[r2SCAN] B1 sodium fluoride: unit cell volume = 96.99 Å³, number of atoms in the cell = 8
[HSE06] TaNb3 [Cmcm]: unit cell volume (16 atoms) = 286.9 Å³
[HSE06] Nb₂TiZr₃N₆ [C2/m]: volume of the conventional unit cell = 264.7 Å³, number of formula units Z = 2
[r²SCAN+rVV10] C8H15NO6 [P1]: conventional cell volume (60 atoms) = 498.6 Å³
[PBE] silica [Pna2₁]: cell volume V (Z = 4) = 185.5 Å³
[PET-MAD-S 1.6 (machine-learned potential)] CaGeSe₂ [R3̄m]: cell volume (hexagonal axes) = 296.8 Å³, number of atoms in the cell = 12
[PBEsol] Bi₃Sc₉C₂N [P3̄m1]: unit-cell volume (Z = 1) = 272.3 Å³, volume per atom = 18.15 Å³
[PET-OMAD-S (machine-learned potential)] InCs₂Sb [P2₁/m]: volume of the conventional unit cell (Z = 2) = 373.4 Å³
[PET-OMat-S (machine-learned potential)] Zn₃S₂Se [P31m]: conventional cell volume = 255.8 Å³, number of formula units Z = 2, volume per atom = 21.32 Å³
[SCAN+rVV10] Sc₄BSb₂ [I4/mmm]: volume of the unit cell = 303.7 Å³, number of atoms in the cell = 14
[SevenNet-l3i5 (machine-learned potential)] Mo₃Ta₂Ti [Cmm2]: cell volume V = 200.3 Å³, number of atoms in the cell = 12
[r2SCAN] Ga₂InNAs₂ [P3m1]: unit cell volume = 123.3 Å³, number of formula units Z = 1, volume per atom = 20.55 Å³
[r2SCAN] Au₃Ag [I4/mmm]: unit cell volume = 139.7 Å³, number of atoms in the cell = 8
[r²SCAN+rVV10] ordered Mg₀.₅Zn₀.₅Te [Pmn2₁]: cell volume V = 245.4 Å³, number of atoms in the cell = 8
[optB88-vdW] Sn₂CdCaRb₄ [C2/m]: unit-cell volume = 694.4 Å³, number of atoms in the cell = 16, volume per atom = 43.40 Å³
[HSE06] Rh₄FeGe₃ [P4/mmm]: conventional cell volume (8 atoms) = 110.4 Å³
[r2SCAN] VTiC [I4̄2d]: unit cell volume = 287.9 Å³, number of atoms in the cell = 24, volume per atom = 12.00 Å³
[PBE] PdBaF₄ [I4/mcm]: cell volume V (Z = 4) = 434.4 Å³, volume per atom = 18.10 Å³
[r2SCAN] Li5YO4 [Pmmn]: volume of the unit cell (Z = 2) = 228.4 Å³, volume per atom = 11.42 Å³
[r2SCAN] CrRe2IrPd2 [Ima2]: cell volume V (24 atoms) = 348.5 Å³
[PBEsol] Y2ZrInN [P4/mmm]: conventional cell volume (5 atoms) = 101.1 Å³
[PBEsol] UCs₂I₆ [P3̄m1]: volume of the conventional unit cell = 401.6 Å³, number of formula units Z = 1, volume per atom = 44.62 Å³
[HSE06] Ta2W2Mo [C2/m]: unit cell volume (Z = 2) = 164.7 Å³, volume per atom = 16.47 Å³
[r²SCAN+rVV10] ZrTe₂S [P2₁/m]: conventional cell volume = 219.8 Å³, number of formula units Z = 2
[r2SCAN] Y5Ir2In [I4/mcm]: cell volume = 821.8 Å³, number of formula units Z = 4, volume per atom = 25.68 Å³
[MACE-MPA-0+D3(BJ) (machine-learned potential)] GaInSc₂S₆ [P3̄m1]: cell volume = 220.2 Å³, number of formula units Z = 1
[PET-OMat-S (machine-learned potential)] lithium gallium selenide [P4̄m2]: volume of the conventional unit cell = 94.97 Å³, number of formula units Z = 1
[LDA] Hg₃Pb₂CdS₃Se₃ [P31m]: cell volume V = 346.3 Å³, number of formula units Z = 1
[MS-B86bl] HgPb₃S₄ [P4/mmm]: unit cell volume (8 atoms) = 205.8 Å³
[r2SCAN] MgCsP [P4/nmm]: conventional cell volume = 175.4 Å³, number of atoms in the cell = 6, volume per atom = 29.24 Å³
[HSE06] Sr2OTe [P3121]: unit-cell volume (Z = 3) = 374.9 Å³
[PET-OMat-S+D3(BJ) (machine-learned potential)] Cu₂MgGeTeSe₃ [Cm]: volume of the conventional unit cell (Z = 2) = 377.0 Å³, volume per atom = 23.56 Å³